Calculated properties

r²SCAN gives CrAu3 (Pmmn) a Drude plasma energy ħΩ_p of 3.64 eV, a root mean square (RMS) electron velocity on the Fermi surface of 5.69 ×10⁵ m/s, a product of resistivity and mean free path of 22.6 ×10⁻¹⁶ Ω m², a minimum plasma frequency of 3.37 eV, an ωp,max of 3.94 eV and a figure of merit ρλ along the optimal transport axis of 19.5 ×10⁻¹⁶ Ω m².

r²SCAN predicts that TaWMoCr (F-43m) has a Drude plasma energy ħΩ_p of 6.34 eV, a root mean square (RMS) electron velocity on the Fermi surface of 6.59 ×10⁵ m/s and a product of resistivity and mean free path of 8.56 ×10⁻¹⁶ Ω m².

r²SCAN predicts that Co2Y (P6/mmm) has a Drude plasma energy ħΩ_p of 2.50 eV, a root mean square (RMS) electron velocity on the Fermi surface of 4.05 ×10⁵ m/s, a product of resistivity and mean free path of 33.3 ×10⁻¹⁶ Ω m², a minimum plasma frequency of 1.17 eV, an ωp,max of 2.95 eV and a figure of merit ρλ along the optimal transport axis of 24.7 ×10⁻¹⁶ Ω m².

r²SCAN gives ZnCu4Ni3 (C2/m) a Drude plasma energy ħΩ_p of 4.95 eV, a root mean square (RMS) electron velocity on the Fermi surface of 4.76 ×10⁵ m/s, a product of resistivity and mean free path of 10.1 ×10⁻¹⁶ Ω m², a minimum plasma frequency of 4.15 eV, an ωp,max of 5.38 eV and a figure of merit ρλ along the optimal transport axis of 8.00 ×10⁻¹⁶ Ω m².

r²SCAN gives La10Ge3P3 (P-62m) a Drude plasma energy ħΩ_p of 1.61 eV, a root mean square (RMS) electron velocity on the Fermi surface of 1.64 ×10⁵ m/s, a product of resistivity and mean free path of 36.0 ×10⁻¹⁶ Ω m², a minimum plasma frequency of 1.54 eV, an ωp,max of 1.74 eV and a figure of merit ρλ along the optimal transport axis of 32.5 ×10⁻¹⁶ Ω m².

r²SCAN predicts that Sn8Ba3Li4 (C2/m) has a Drude plasma energy ħΩ_p of 1.59 eV, a root mean square (RMS) electron velocity on the Fermi surface of 4.44 ×10⁵ m/s, a product of resistivity and mean free path of 90.2 ×10⁻¹⁶ Ω m², a minimum plasma frequency of 1.08 eV, an ωp,max of 2.14 eV and a figure of merit ρλ along the optimal transport axis of 54.0 ×10⁻¹⁶ Ω m².

r²SCAN predicts that MgMnGa (P21/m) has a Drude plasma energy ħΩ_p of 3.24 eV, a root mean square (RMS) electron velocity on the Fermi surface of 5.00 ×10⁵ m/s, a product of resistivity and mean free path of 25.2 ×10⁻¹⁶ Ω m², a minimum plasma frequency of 2.37 eV, an ωp,max of 3.83 eV and a figure of merit ρλ along the optimal transport axis of 19.6 ×10⁻¹⁶ Ω m².

r²SCAN gives AlCuY2 (Amm2) a Drude plasma energy ħΩ_p of 3.23 eV, a root mean square (RMS) electron velocity on the Fermi surface of 3.23 ×10⁵ m/s, a product of resistivity and mean free path of 16.8 ×10⁻¹⁶ Ω m², a minimum plasma frequency of 2.44 eV, an ωp,max of 4.22 eV and a figure of merit ρλ along the optimal transport axis of 10.9 ×10⁻¹⁶ Ω m².

r²SCAN gives Ni4MgSi2 (I4/mcm) a Drude plasma energy ħΩ_p of 4.13 eV, a root mean square (RMS) electron velocity on the Fermi surface of 4.29 ×10⁵ m/s, a product of resistivity and mean free path of 13.2 ×10⁻¹⁶ Ω m², a minimum plasma frequency of 3.94 eV, an ωp,max of 4.47 eV and a figure of merit ρλ along the optimal transport axis of 10.5 ×10⁻¹⁶ Ω m².

r²SCAN gives Rh3BiO6 (Cmmm) a Drude plasma energy ħΩ_p of 2.58 eV, a root mean square (RMS) electron velocity on the Fermi surface of 2.67 ×10⁵ m/s, a product of resistivity and mean free path of 21.6 ×10⁻¹⁶ Ω m², a minimum plasma frequency of 1.72 eV, an ωp,max of 3.03 eV and a figure of merit ρλ along the optimal transport axis of 14.7 ×10⁻¹⁶ Ω m².

r²SCAN gives SnAgSc2 (P4/mmm) a Drude plasma energy ħΩ_p of 3.51 eV, a root mean square (RMS) electron velocity on the Fermi surface of 3.91 ×10⁵ m/s, a product of resistivity and mean free path of 18.2 ×10⁻¹⁶ Ω m², a minimum plasma frequency of 3.33 eV, an ωp,max of 3.59 eV and a figure of merit ρλ along the optimal transport axis of 17.3 ×10⁻¹⁶ Ω m².

r²SCAN gives Pt2LaGeSb (P2_1/m) a Drude plasma energy ħΩ_p of 4.35 eV, a root mean square (RMS) electron velocity on the Fermi surface of 6.34 ×10⁵ m/s, a product of resistivity and mean free path of 17.4 ×10⁻¹⁶ Ω m², a minimum plasma frequency of 3.14 eV, an ωp,max of 4.96 eV and a figure of merit ρλ along the optimal transport axis of 13.3 ×10⁻¹⁶ Ω m².